Simulation summary

compound & symmetry & method & remark & net magnetic moment [μB per formula unit] \\
\hline
HgBa$_2$CoO$_4$ (mercury barium cobalt oxide) & P4/mmm, #123 & RPBE+U & another spin order may be lower & 2.83 \\
MgBe$_2$MoO$_6$ (magnesium beryllium molybdenum oxide) & R$\bar{3}$, #148 & r2SCAN+rVV10 & - & 0.00 \\
TlGeF$_3$ & Cm, #8 & rev-vdW-DF2 & - & 0.00 \\
CsBe$_2$F$_5$ (cesium beryllium fluoride) & P31m, #157 & PBE & - & 0.00 \\
LiTcO$_3$ (lithium technetium oxide) & R3c, #161 & r2SCAN & - & 0.00 \\
Co2FeGe & Fm-3m & LDA & - & 4.99 \\
AgBaHoTe$_3$ (silver barium holmium telluride) & Cmcm, #63 & PBE & 4f moments left out & 0.00 \\
VOCl & P2/c, #13 & PBEsol & - & 0.00 \\
Ag$_2$PbAlF$_8$ (silver lead aluminum fluoride) & P$\bar{1}$, #2 & r2SCAN & - & 1.00 \\
MgZn$_4$S$_5$ (magnesium zinc sulfide) & I$\bar{4}$, #82 & r2SCAN & - & 0.00 \\
tetragonal Mn$_2$B & - & AM05 & - & 0.00 \\
PtSnTe (platinum tin telluride) & P2$_1$3, #198 & r2SCAN & - & 0.00 \\
K$_2$ScNp$_3$O$_{12}$ (potassium scandium neptunium oxide) & C2/m, #12 & r2SCAN+U & - & 0.00 \\
Sr$_2$CuFeO$_3$S & P4/nmm, #129 & PBEsol+SOC & doubtful: a reported test of magnetic order or of stability may not show what is said of it; other calculations of this phase find no net moment & 4.34 \\
Fe$_3$N$_2$ (iron nitride) & I4/mmm, #139 & r2SCAN & another spin order may be lower & 7.57 \\
K6PbMgSc4S12 & P2/m & HSE06 & - & 0.00 \\
Ni$_2$Te$_2$O$_9$ & Fdd2, #43 & r2SCAN & another spin order may be lower & 2.00 \\
Sc$_5$Ta$_2$C$_6$Br & R$\bar{3}$m, #166 & r2SCAN & - & 0.00 \\
KLuS$_2$ (potassium lutetium sulfide) & R$\bar{3}$m, #166 & r2SCAN & - & 0.00 \\
NiMnSSe & R3m, #160 & PBEsol & - & 0.00 \\
intermetallic LiPt$_2$Al & Fm$\bar{3}$m, #225 & r2SCAN+rVV10 & - & 0.00 \\
Fe11Si5 & Pm-3m & HSE06 & - & 28.3 \\
W$_2$RuSi$_3$ (tungsten ruthenium silicide) & P2$_1$, #4 & r2SCAN & - & 0.00 \\
Fe2TeO6 & P42/mnm & r2SCAN & - & 0.00 \\